At the LAK level, tetragonal TiNbO$_4$ (titanium niobium oxide) (space group I-4m2, #119) shows a net moment of 0.82 μB per formula unit.
At the HSE06 level, orthorhombic TmAgSe$_2$ (thulium silver selenide) (space group P2$_1$2$_1$2$_1$, #19) (remark: other calculations of this phase find no net moment) shows a total spin moment of 2.0 μB/formula unit.
At the r2SCAN+rVV10 level, Rh3NiGa2 (space group P4/mmm) shows a total magnetic moment of 1.87 μB/formula unit.
According to r2SCAN+rVV10, AgMgGaTe3 (space group Cm) has a total magnetic moment of 0.00 μB per formula unit.
According to PBE, Mn2Co2As3S (space group Pm) has a magnetic moment of 0.00 μB per formula unit.
According to HSEsol, orthorhombic Mg$_{11}$Hg$_4$GeTe$_{16}$ (space group C222, #21) has a net moment of 0.00 μB per formula unit.
According to LDA, La1 O6 Ru1 Sr2 (space group R-3, rhombohedral) (remark: other calculations of this phase find no net moment) has a total magnetic moment of 2.98 μB/formula unit.
At the PBEsol level, RuRhAs2 (space group Pmn21) shows a magnetic moment of 0.00 μB/formula unit.
At the r2SCAN+rVV10 level, monoclinic Pd$_2$Pt$_7$Sb$_2$Te$_6$ (space group Cm, #8) shows a net magnetic moment of 0.00 μB/formula unit.
At the r2SCAN level, hexagonal Ba$_2$CaBr$_6$ (barium calcium bromide) (space group P-62m, #189) shows a net magnetic moment of 0.00 μB/formula unit.
According to LAK, orthorhombic Sr$_2$Si has a magnetic moment of 0.00 μB/formula unit.
According to r2SCAN, trigonal Ho$_2$ScHfRe$_4$Os$_4$ (space group P3m1, #156) (remark: 4f moments left out) has a magnetic moment of 0.00 μB/formula unit.
According to r2SCAN, GaTaO4 (space group Pnc2) has a net moment of 0.00 μB/formula unit.
According to r2SCANh, KGe3As3 (space group Pnma) has a total spin moment of 0.00 μB/formula unit.
According to r2SCAN+U+rVV10, trigonal RbZnCrCl$_6$ (rubidium zinc chromium chloride) (space group P312, #149) has a net magnetic moment of 3.00 μB/formula unit.
At the r2SCAN level, rhombohedral Zr$_8$O$_3$N$_2$ (space group R-3m, #166) shows a total spin moment of 0.00 μB/formula unit.
At the r2SCAN level, trigonal Zn$_2$AuScO$_4$ (zinc gold scandium oxide) (space group P-3m1, #164) shows a magnetic moment per formula unit of 0.00 μB.
According to BEEF-vdW, orthorhombic FeMn$_3$Co$_2$Pt$_4$ intermetallic (space group Amm2, #38) (remark: not the ground state) has a total spin moment of 17.39 μB/formula unit.
At the r2SCAN level, Ba2La5As3S4 (space group I4/mmm) shows a net magnetic moment per formula unit of 0.00 μB.
According to r2SCAN, trigonal BaLa$_2$Co intermetallic (space group P-3m1, #164) has a magnetic moment of 0.53 μB/formula unit.
At the LDA level, orthorhombic NaVF$_3$ (sodium vanadium fluoride) (space group Imma, #74) (remark: other calculations of this phase find no net moment) shows a magnetic moment of 3.0 μB per formula unit.
According to r2SCAN+rVV10, rhombohedral LiAuSc$_6$I$_{12}$ (lithium gold scandium iodide) (space group R-3, #148) has a total spin moment of 0.00 μB/formula unit.
According to r2SCAN+rVV10, tetragonal LiIn$_2$PS$_2$ (space group I-4m2, #119) has a magnetic moment per formula unit of 0.00 μB.
At the PBE level, Fe5Sn2As (space group Pbam) (remark: another spin order may be lower) shows a net moment of 10.45 μB per formula unit.